DFT results

MACE-MPA-0 (machine-learned potential) run on beta-quartz silicon(IV) oxide finished: unit cell volume = 125.9 Å³, number of atoms in the cell = 9, volume per atom = 13.98 Å³
DFT (r2SCAN) run on AlHf4N3 [P63/mmc] finished: unit cell volume (16 atoms) = 217.8 Å³, volume per atom = 13.61 Å³
DFT (r2SCAN) run on Au2MoO6 [P42/mnm] finished: unit cell volume = 231.1 Å³, number of atoms in the cell = 18
PET-OMat-S (machine-learned potential) run on TiW [P4/mmm] finished: unit cell volume (Z = 1) = 33.14 Å³
PET-OMat-S (machine-learned potential) run on PtAl₃ [R3̄m] finished: unit cell volume (hexagonal axes, 12 atoms) = 191.9 Å³, volume per atom = 15.99 Å³
DFT (LDA) run on TaNbP₂ [P3m1] finished: unit cell volume (4 atoms) = 73.86 Å³, volume per atom = 18.47 Å³
PBE+D3(BJ) run on cubic zinc telluride finished: unit cell volume (Z = 4) = 228.2 Å³, volume per atom = 28.52 Å³
DFT (r2SCAN) run on Fe₃Pd₁₃ [Amm2] finished: unit cell volume = 465.9 Å³, number of formula units Z = 2
DFT (r2SCAN) run on BaLa₂H₈ [Immm] finished: unit cell volume = 287.8 Å³, number of formula units Z = 2
DFT-PBE run on Lu₂Fe₃Si₅ [Ibam] finished: unit cell volume = 575.0 Å³, number of atoms in the cell = 40, volume per atom = 14.38 Å³
DFT (r2SCAN) run on MgZr₂S₄ [Cmmm] finished: unit cell volume = 276.8 Å³, number of formula units Z = 2
AM05 run on bcc metallic silver finished: unit cell volume = 33.50 Å³, number of atoms in the cell = 2
DFT-PBEsol run on Co₂ZnGa [I4/mmm] finished: unit cell volume (16 atoms) = 188.9 Å³
PET-MAD-S 1.6 (machine-learned potential) run on Li₂WF₆ [P3̄1c] finished: unit cell volume = 199.4 Å³, number of atoms in the cell = 18, volume per atom = 11.08 Å³
PET-MAD-S 1.6+D3(BJ) (machine-learned potential) run on In₂GaSb₃ [P3m1] finished: unit cell volume = 389.4 Å³, number of atoms in the cell = 12, volume per atom = 32.45 Å³
DFT-PBE run on Sn4GeC3 [P-43m] finished: unit cell volume (8 atoms) = 154.6 Å³
rSCAN run on Fe3NiN4 [P-43m] finished: unit cell volume = 75.32 Å³, number of atoms in the cell = 8
DFT (r2SCAN) run on Mn₂FeGe₃ [P3] finished: unit cell volume (Z = 4) = 332.2 Å³
PET-OMat-S (machine-learned potential) run on GaAl₃N₂Sb₂ [P3m1] finished: unit cell volume = 146.6 Å³, number of atoms in the cell = 8, volume per atom = 18.32 Å³
DFT-PBE run on Al₄AsPS₃ [P6̄m2] finished: unit cell volume (9 atoms) = 177.3 Å³, volume per atom = 19.70 Å³
r²SCAN0 run on cadmium(II) selenide [R3m] finished: unit cell volume (hexagonal axes, 18 atoms) = 513.3 Å³, volume per atom = 28.52 Å³
DFT (r2SCAN) run on Zr2TiGe6 [C222] finished: unit cell volume = 312.9 Å³, number of formula units Z = 2
DFT (r2SCAN) run on Y₃BiO₇ [Cmcm] finished: unit cell volume = 609.7 Å³, number of atoms in the cell = 44
DFT-PBEsol run on La₂Pd₃CuIn₄ [P4̄m2] finished: unit cell volume = 220.5 Å³, number of formula units Z = 1